Simulation summary

At the r2SCAN+rVV10 level, PbLiKCl4 [P21/m] shows a mean electron effective mass of 1.50 m_e. At the r2SCAN+rVV10 level, PtFr2I6 [Fm-3m] shows a mean electron effective mass of 0.40 m_e. At the DFT-r2SCAN level, Ge2O3F2 [P-1] shows a mean electron effective mass of 0.36 m_e. At the DFT-r2SCAN level, GaGe4V20S40 [I-4] shows a mean electron effective mass of 2.20 m_e. According to DFT (LDA), CsIF6 [R-3] has a mean electron effective mass of 2.29 m_e. At the r2SCAN+rVV10 level, RaBrF [P4/nmm] shows a mean electron effective mass of 0.46 m_e. According to r2SCAN+rVV10, Pu2Na3SbTe6 [C2/m] has a mean electron effective mass of 14.00 m_e. At the r2SCAN+rVV10 level, C14H15BrN2O [P-1] shows a mean electron effective mass of 5.40 m_e. According to DFT-r2SCAN, AuLiP2 [C2/m] has a mean electron effective mass of 0.21 m_e. According to DFT-r2SCAN, PuPbO4 [Pbcm] has a mean electron effective mass of 6.40 m_e. According to DFT-PBEsol, Ag2KPO4 [I-42m] has a mean electron effective mass of 0.39 m_e. According to DFT-r2SCAN, CsLiMoO4 [P63] has a mean electron effective mass of 8.30 m_e. According to DFT (LDA), Cs2MgSiTe4 [I-42m] has a mean electron effective mass of 0.40 m_e. According to DFT-r2SCAN, CaAl2Si3O10·3H2O [Cc] has a mean electron effective mass of 0.52 m_e. According to r2SCAN+rVV10, KLiTiSe3 [C2/c] has a mean electron effective mass of 2.00 m_e. At the r2SCAN+U level, SnNiLa2O6 [P21/c] shows a mean electron effective mass of 2.40 m_e.